{"formula": "rhombohedral Sc4IrCuAl2", "sg": "No. 166", "xc": "GGA-PBE", "volume of the unit cell (hexagonal axes) [Å³]": 437.1, "number of atoms in the cell": 24, "volume per atom [Å³]": 18.21}
{"formula": "triclinic VMoCoAgZnSi", "sg": "No. 1", "xc": "r²SCAN", "conventional cell volume (6 atoms) [Å³]": 82.74}